Calculated properties

Formula & Symmetry & Theory & Result \\
\hline
Ga1 La1 Ni1 Rh1 Sb1 & P4/nmm, no. 129 & r2SCAN meta-GGA & 4d-projected electron count per Rh site in the occupied bands 8.4; barycentre of the filled part of the Rh 4d band referenced to the Fermi energy -2.72 eV; 4s-projected electron count per Ga site in the occupied bands 1.2; barycentre of the filled part of the Ga 4s band referenced to the Fermi energy -6.36 eV; 4p-projected electron count per Ga site in the occupied bands 2.3; barycentre of the filled part of the Ga 4p band referenced to the Fermi energy -2.64 eV \\
Cl8 K1 Mn2 Rb3 & P$\bar{3}$m1, no. 164 & r2SCAN+U+rVV10 & Mn NQCC (absolute value) 29.5 MHz; highest zero-field quadrupole resonance frequency of the Mn nuclei 8.85 MHz \\
zinc phosphide (001) [P4$_2$/nmc]/barium titanate (100) [Amm2] heterostructure & - & r2SCAN+rVV10 with HSE06 band edges & valence band offset of Zn$_3$P$_2$ with respect to BaTiO$_3$ 3.00 eV; conduction band offset of Zn$_3$P$_2$ with respect to BaTiO$_3$ 0.652 eV \\
Au1 Y3 Zn2 & P4/mmm, no. 123 & r2SCAN meta-GGA & mean Bader charge on yttrium atoms 1.57 e; mean Bader charge on gold atoms -1.85 e; mean Bader charge on zinc atoms -1.43 e \\